Simulation summary

[PET-OMat-S (machine-learned potential)] Ge (I4/mmm): unit cell volume (2 atoms) = 39.09 Å³
[r2SCAN+D3(BJ)] orthorhombic KRbZnSe2 (Ima2, No. 46): unit cell volume = 602.4 Å³, number of atoms in the cell = 20
[DFT (LDA)] orthorhombic Cd4SeTe3 (Amm2, No. 38): unit-cell volume = 511.8 Å³, number of formula units Z = 2
[hybrid DFT (HSE06)] tetragonal Zr2FeHg (P4/mmm, No. 123) (remark: doubtful: it relaxed to a cell whose proportions differ from the given one's by over 8%): cell volume V = 78.41 Å³, number of atoms in the cell = 4